Calculated properties

Within DFT (r2SCAN), hexagonal NaNbS2 in No. 194 (at T = 600 K) is found to have a median group speed of heat-carrying modes in the direction of best heat conduction of 2.8 km s⁻¹ and a median τ_ph (heat carriers, highest-κ direction) of 4.9 ps. Within r2SCAN+rVV10, SO3 in P21/c (at 300 K) is found to have a median group velocity v_g of the heat carriers of 2.4 km s⁻¹.